[r2SCAN meta-GGA] scandium iron silicide Sc2Fe3Si (Amm2, orthorhombic): unit-cell volume = 353.0 Å³, number of formula units Z = 4
[HSE06 hybrid DFT] Ta-W-Mo compound TaW3Mo4 (Pmmm, orthorhombic): unit-cell volume (Z = 1) = 126.7 Å³
[r2SCAN meta-GGA] Br5FGa2Sr (P212121, orthorhombic): unit-cell volume = 1103 Å³, number of atoms in the cell = 36
[DFT (PBEsol)] Mn2AlB2 MAB phase (Cmmm): unit-cell volume (10 atoms) = 88.31 Å³, volume per atom = 8.831 Å³
[r2SCAN meta-GGA] hafnium tin oxide Hf2Sn3O10 (Cmmm, orthorhombic): unit-cell volume (60 atoms) = 738.5 Å³, volume per atom = 12.31 Å³
[PET-OMat-S (machine-learned potential)] D019 Cd3Mg (P63/mmc, hexagonal): unit-cell volume (8 atoms) = 176.2 Å³, volume per atom = 22.02 Å³
[r²SCAN+rVV10] hafnium selenide Hf3Se4 (Pnnm, orthorhombic): unit-cell volume (14 atoms) = 303.2 Å³, volume per atom = 21.66 Å³
[GFN1-xTB (tight binding)] Mo3S3Se2Te (P3m1, trigonal) (remark: doubtful: it relaxed to a cell whose proportions differ from the given one's by over 8%): unit-cell volume = 167.2 Å³, number of atoms in the cell = 9, volume per atom = 18.58 Å³
[r2SCAN meta-GGA] tin silicide SnSi3 (P-4m2, tetragonal): unit-cell volume = 93.90 Å³, number of atoms in the cell = 4
[r²SCAN+rVV10] GdH2IO2 (P21/m, monoclinic): unit-cell volume (12 atoms) = 172.0 Å³
[r²SCAN+D4] CaMn2O4 (Pbcm): unit-cell volume (28 atoms) = 301.3 Å³
[r2SCAN meta-GGA] RhSb3 (Im-3): unit-cell volume (32 atoms) = 806.6 Å³
[r2SCAN meta-GGA] lithium tantalum oxide Li2Ta4O11 (R-3c, rhombohedral): unit-cell volume (hexagonal axes) = 1231 Å³, number of atoms in the cell = 102
[r2SCAN meta-GGA] As3Ga3NSb (Pmm2, orthorhombic): unit-cell volume (8 atoms) = 171.6 Å³
[r2SCAN meta-GGA] LaPtGa2Al4 (P4/mmm): unit-cell volume = 151.1 Å³, number of formula units Z = 1, volume per atom = 18.88 Å³
[DFT (PBE)] epsilon-H2Zr (I4/mmm, tetragonal): unit-cell volume = 54.78 Å³, number of atoms in the cell = 6